monoclinic InPS in P21/m by PET-OMAD-S (machine-learned potential) → bulk modulus B 64 GPa
ScRe2O6 in P21/c by r²SCAN → bulk modulus B 250 GPa
cubic CdO2 in Pa-3 by GGA-PBEsol → bulk modulus B 122 GPa
cubic Ba3TiO5 in P-43m by HSE06 → bulk modulus B 74 GPa